Formula; Space group; System; Theory; Result
diamond cubic Si; Fd-3m, #227; hole transport; HSE06 + spin-orbit coupling; "highest power factor over relaxation time (300 K) 16 ×10¹⁰ W/(m K² s); highest power factor over relaxation time (600 K) 42 ×10¹⁰ W/(m K² s); highest power factor over relaxation time (900 K) 75 ×10¹⁰ W/(m K² s)"
Nb2Te3O11; P2_12_12, #18; -; r2SCAN meta-GGA; "percent change of axes for 1 percent of volume (a) 0.41; percent change of axes for 1 percent of volume (b) 0.13; percent change of axes for 1 percent of volume (c) 0.45"
AlPt2La2; C2/c, #15; -; r2SCAN meta-GGA; "field gradient Vzz (La) 10.3 ×10²¹ V/m²; field gradient's asymmetry (La) 0.98; quadrupole coupling size (La) 51.3 MHz; highest NQR line (La) 9.86 MHz; field gradient Vzz (Al) -0.91 ×10²¹ V/m²; field gradient's asymmetry (Al) 0.14"
PdAgF6; P-1, #2; -; r2SCAN shifted to the HSE06 gap; "refractive index at long wavelengths 2.05; electronic permittivity 4.20; refractive index at 589 nm 2.24; birefringence at long wavelengths 0.119; birefringence at 589 nm 0.154; onset of direct absorption at 1 per μm 2.38 eV"
Fe4TaSc; F-43m, #216; neutral C interstitial defect (C_i), 24-atom simulation cell, with respect to the elemental phases; MACE-MPA-0 (machine-learned potential); formation energy 0.93 eV
Y4N3; I4/mmm, #139; -; r2SCAN meta-GGA; "plasma frequency 3.28 eV; rms Fermi velocity 4.93 ×10⁵ m/s; resistivity times mean free path 23.3 ×10⁻¹⁶ Ω m²; lowest plasma frequency 3.14 eV; highest plasma frequency 3.35 eV; resistivity times mean free path along best axis 21.8 ×10⁻¹⁶ Ω m²"
InSr2SbSe5; Cmc2_1, #36; -; r2SCAN+rVV10 and r2SCAN; "total infrared intensity 2684 km/mol; highest polar longitudinal frequency 248 cm-1"
Al8SiO14; Pmc2_1, #26; -; r2SCAN meta-GGA; "strongest infrared line 475 cm-1; strongest infrared line's intensity 938 km/mol; total infrared intensity 16422 km/mol; highest polar longitudinal frequency 1084 cm-1"
Fm-3m LaSe(100) on I4/mmm Ba2HfS4(001); -; -; r2SCAN+rVV10; "shortest distance across 2.89 Å; interface dipole -0.36 eV"
perovskite CrNdO3; -; at 300 kelvin; r2SCAN+U; "lattice thermal conductivity (a) 7.7 W/(m K); lattice thermal conductivity (b) 8.8 W/(m K); lattice thermal conductivity (c) 9.4 W/(m K)"
Ba2VB2O6; C2/m, #12; at 300 kelvin; r2SCAN+U; "lattice thermal conductivity within one 100 nm grain (a) 3.1 W/(m K); lattice thermal conductivity within one 100 nm grain (b) 2.5 W/(m K); lattice thermal conductivity within one 100 nm grain (c) 1.8 W/(m K)"
HfCoIrGa; F-43m; -; r2SCAN + spin-orbit coupling; orbital moments (spins along a, Co) 0.040 μB